1. NbSn3SSe7 (space group P3m1): PBEsol+DMFT electronic heat capacity coefficient γ 9.46 mJ/(mol K²)
2. Ta2NbSiC4 (space group P3m1): PBEsol+DMFT electronic heat capacity coefficient γ 9.384 mJ/(mol K²)
3. MnAl3 (space group P42/mnm, no. 136): PBEsol+DMFT electronic heat capacity coefficient γ 17.600 mJ/(mol K²)
4. VZrS3Te (space group P3m1, no. 156): PBEsol+DMFT electronic heat capacity coefficient γ 45.258 mJ/(mol K²)
5. iron monoaluminide (FeAl) (space group Pm-3m, no. 221): PBEsol+DMFT electronic heat capacity coefficient γ 11.318 mJ/(mol K²)
6. La3Ni2N6 (space group I4/mmm, no. 139), pressure: 6 GPa: PBEsol+DMFT electronic heat capacity coefficient γ 9.79 mJ/(mol K²)
7. TaTi2AlB (space group P4/mmm, no. 123): PBEsol+DMFT electronic heat capacity coefficient γ 8.125 mJ/(mol K²)
8. La3V2N6 (space group I4/mmm), (101) surface, 7.6 Å film: PBEsol+DMFT electronic heat capacity coefficient γ 7.00 mJ/(mol K²)